Computed values

| compound | space group | system | theory | result |
|---|---|---|---|---|
| CIN | R3m | at 1 GPa | PET-MAD-S 1.6+D3(BJ) (machine-learned potential) | lowest optical phonon at the zone centre (negative if imaginary) 134.8 cm⁻¹ |
| BaMgOS | P6_3mc | - | PBEsol | lowest optical phonon at the zone centre (negative if imaginary) 52.11 cm⁻¹; mean electronic relative permittivity 4.172; long-wavelength refractive index (mean over directions) 2.043; birefringence (extraordinary less ordinary index) -0.097 |
| Nb2Ag | Fmmm | on the lattice of Nb2Cu | HSE06 | lowest optical phonon at the zone centre (negative if imaginary) 101.7 cm⁻¹ |
| BeZn2CdS4 | P-42m | - | PBEsol | lowest optical phonon at the zone centre (negative if imaginary) 72.90 cm⁻¹; mean electronic relative permittivity 6.002; long-wavelength refractive index (mean over directions) 2.450; birefringence (extraordinary less ordinary index) -0.021 |
| TiCr5 | C2/m | -1.6% biaxial strain in the (010) plane | r2SCAN | lowest optical phonon at the zone centre (negative if imaginary) 221.6 cm⁻¹ |
| Ni3FeAl4 | P4/mmm | - | r2SCAN | lowest optical phonon at the zone centre (negative if imaginary) 128.7 cm⁻¹ |
| niobyl phosphate | P4/nmm | +0.8% biaxial strain in the (100) plane | r2SCAN | lowest optical phonon at the zone centre (negative if imaginary) 30.53 cm⁻¹ |
| RbCuO | I4/mmm | - | PBEsol | lowest optical phonon at the zone centre (negative if imaginary) 48.30 cm⁻¹ |
| rocksalt barium monotelluride | Fm-3m | +3% biaxial strain in the (110) plane | PET-OMat-S (machine-learned potential) | lowest optical phonon at the zone centre (negative if imaginary) 66.16 cm⁻¹; mean lattice thermal conductivity at 300 K 3.884 W/(m K); mean lattice thermal conductivity at 300 K with a single isotope of each element 3.956 W/(m K) |
| Ba4Pt2ZnCuSb4 | Imm2 | -2% uniaxial strain along [001] | r2SCAN | lowest optical phonon at the zone centre (negative if imaginary) 47.85 cm⁻¹ |
| ReSeTe | P3m1 | on the lattice of CrSeTe | r2SCAN+rVV10 | lowest optical phonon at the zone centre (negative if imaginary) 110.6 cm⁻¹ |
| Pb2ZnSn3Se6 | C2/m | on the lattice of Pb2CdSn3Se6 | MACE-MPA-0 (machine-learned potential) | lowest optical phonon at the zone centre (negative if imaginary) -85.93 cm⁻¹ |